{"formula": "A15 V₃Sn", "sg": "Pm3̄n", "xc": "BEEF-vdW", "magnetic moment [μB per formula unit]": 0.00}
{"formula": "Mn₂CoAl", "sg": "P4mm", "xc": "DFT (PBEsol)", "remark": "doubtful", "total magnetization per formula unit [μ_B]": 2.12}
{"formula": "Fe₃Al₂Si", "sg": "P6₃/mmc", "xc": "DFT (LDA)", "remark": "other calculations of this phase find no net moment", "net moment [μB/formula unit]": 4.07}
{"formula": "Li₃BP₂O₈", "sg": "C2/c", "xc": "DFT (r2SCAN)", "total spin moment per formula unit [μB]": 0.00}
{"formula": "NiIn2Sb3", "sg": "P2", "xc": "r2SCAN+rVV10", "total magnetization per formula unit [μ_B]": 0.00}
{"formula": "CuTiO₃", "sg": "P1̄", "xc": "r2SCAN+U", "M_tot [μB per formula unit]": 0.00}
{"formula": "TiFe₄Ir", "sg": "F4̄3m", "xc": "vdW-DF-cx", "magnetic moment [μB per formula unit]": 6.67}
{"formula": "MnFe₂S₄", "sg": "I4̄2m", "xc": "DFT (r2SCAN)", "magnetic moment [μB per formula unit]": 0.00}